Computed values

orthorhombic SnHfN$_2$ (tin hafnium nitride) in Ima2 was studied in LDA, where its conventional cell volume equals 258.8 Å³ and its number of atoms in the cell equals 16.
monoclinic CsRb$_2$BAs$_2$ in C2/c was studied in r2SCAN+rVV10, where its conventional cell volume equals 848.9 Å³ and its number of atoms in the cell equals 24.
hexagonal intermetallic SrAu$_5$ in P6/mmm was studied in r2SCAN, where its unit cell volume (6 atoms) equals 127.9 Å³.
Within MACE-MPA-0 (machine-learned potential), NaMgGaO3 in C2/c is found to have a unit-cell volume of 296.7 Å³, a number of atoms in the cell of 24 and a volume per atom of 12.36 Å³.